Calculated properties

Formula	Symmetry	Case	Functional	Remark	Result
K8NbMo7O24	Pm-3m, #221	-	r2SCAN meta-GGA	-	density 5.01 g/cm^3; E_hull (compound itself excluded from the hull) 5 meV per atom; cohesive energy 5.32 eV/atom; DOS(EF) 0.22 per eV per atom
Ag6Ge4Si6P12S	I-43m, #217	-	HSE06 hybrid DFT	-	calculated minimum direct band gap 1.50 eV
AgAl2Te3I	Cm, #8	-	r2SCAN+rVV10	-	cell volume per atom 32.8 Å^3/atom
strontium fluoroberyllate	I41/a, #88	-	r2SCAN meta-GGA	-	ΔEf -3.92 eV/atom
CsRbH2Br4	I422	on the lattice of CsRbH2Cl4	WC	-	calculated smallest valence-to-conduction band gap at the same k-point 4.816 eV
amorphous As16Ge14Se70	-	-	r2SCAN+rVV10	a learned potential made the glass	density 4.285 g/cm^3; modulus of elasticity 13.582 GPa; ⟨CN⟩ 2.437; mean bond length 2.396 angstrom; formation energy -0.090 eV/atom
AlB4N5	I-4m2, #119	-1% biaxial strain in the (100) plane	HSE06 hybrid DFT	-	calculated band gap 4.60 eV
film of hexagonal CdS(11-20) on rock-salt TbN(100)	-	-	r2SCAN+rVV10 with HSE06 band edges	4f levels left out	valence band offset ΔEv (positive if lower in TbN) -1.00 eV; conduction band offset ΔEc (positive if lower in TbN) 0.46 eV
MgNi10P3	Fm-3m, #225	-	r2SCAN meta-GGA	-	partial DOS of Ni 3d states at EF per eV and Ni atom 0.56; partial DOS of P 3p states at EF per eV and P atom 0.23
BaFe3PtSb12	R-3, #148	temperature: 300, grain: 50, mass of: Ba, mass: 39.0	Boltzmann equation in PET-MAD, on a structure that the potential relaxed and DFT didn't, with Ba's mass set to 39	-	mean phonon thermal conductivity at 300 K from ML-potential Boltzmann transport with mass substitution on one element 8.10 W m-1 K-1; maximum directional κ_lat at T = 300 K from the phonon BTE with an ML potential and an artificial mass for one element 8.77 W m-1 K-1; Boltzmann-transport lattice thermal conductivity κl along the poorest-conducting direction at 300 K from a machine-learned force field after mass substitution on one element 7.76 W m-1 K-1; lattice thermal conductivity anisotropy ratio κ_max/κ_min at 300 K (BTE, machine-learned potential, one element's mass changed) 1.13; average isotopically pure lattice thermal conductivity at 300 K (BTE, machine-learning potential, atomic mass of one element changed) 8.15 W m-1 K-1; phonon ⟨Γ/ω⟩ at 300 K (MLIP, BTE, modified mass for one element) 0.64 %
Pr3Si2O7Cl3	P21	-	r2SCAN meta-GGA	-	elastic stiffness C44 47.5 GPa; elastic stiffness C55 51.6 GPa; elastic stiffness C66 44.3 GPa; elastic stiffness C15 -2.3 GPa; elastic stiffness C25 3.6 GPa; elastic stiffness C35 2.1 GPa
Pnnm PtO2(110) on F-43m CdTe(110)	-	-	r2SCAN+rVV10 with HSE06 band edges	-	valence band offset ΔEv (positive if lower in CdTe) -0.815 eV; conduction band offset ΔEc (positive if lower in CdTe) 0.00724 eV
Ba2Pd6InAs	R-3m, #166	-	r2SCAN meta-GGA	-	ε″ (interband, 0.5 eV) 31; ε″ (interband, 0.75 eV) 37; ε″ (interband, 1 eV) 33; ε″ (interband, 1.25 eV) 24; ε″ (interband, 1.5 eV) 19; ε″ (interband, 2 eV) 16
CsLiUCl6	P312, #149	-	r2SCAN+U	-	calculated minimum direct band gap 1.90 eV; calculated E_gap with SO coupling 1.53 eV
HfO2 with a crystalline RhW overlayer, interfacial oxygen 2 nm⁻²	-	-	r2SCAN meta-GGA	a learned potential made the glass; this method failed its lab check	Φm,eff 4.539 eV
LaNiZn2Al	Imm2, #44	-	r2SCAN meta-GGA	-	bandwidth of hyperbolic dispersion 0.00 eV; average interband contribution to Im(ε) in the 800–2500 nm range 42
Mn3Se2S4	P3m1	-	HSE06 hybrid DFT	-	calculated band gap 0.00 eV
Cu4ZnFeGe2S8	Amm2, #38	at 600 K	r2SCAN meta-GGA	-	frequency at which the normalised accumulated lattice thermal conductivity reaches 50% 40 cm⁻¹; frequency at which the normalised accumulated lattice thermal conductivity reaches 90% 73 cm⁻¹
orthorhombic LaFeO3(100)/orthorhombic perovskite NaMgF3(001) interface	-	-	r2SCAN+rVV10	-	interface separation energy 1.83 J/m²; shortest nearest-neighbour distance across the interface 2.01 angstrom; interface dipole barrier 0.286 eV
Ba2CaSnTe4	P2/m, #10	holes in the valence band	r2SCAN + SOC	-	(S²σ/τ)_max at T = 300 K 19 ×10¹⁰ W/(m K² s); (S²σ/τ)_max at T = 600 K 26 ×10¹⁰ W/(m K² s); (S²σ/τ)_max at T = 900 K 27 ×10¹⁰ W/(m K² s)
Au3Zn	P-6m2	(11-20) surface, 5.8 Å film	HSE06 hybrid DFT	doubtful: it includes the strain energy of another functional's geometry	surface energy 0.93 J/m²
(010)-oriented TiNiSi-type TiPtGe surface	-	3.9 Å film	MS-PBEl	-	workfunction 4.37 eV
americium antimonide	Fm-3m, #225	-	r2SCAN+rVV10	-	real part of the relative permittivity at 633 nm 2.0; imaginary part of the relative permittivity at 633 nm 6.4
Na3Cl	P4/mmm, #123	-	r2SCAN+rVV10	-	number of electrons in occupied 3p states per Cl atom 5.8; band center ε_3p − EF of occupied Cl states -5.73 eV